DFT results

r2SCAN+SOC gives CsTlCu2Br4 (I222) a conventional cell volume of 557.6 Å³ and a number of formula units Z of 2.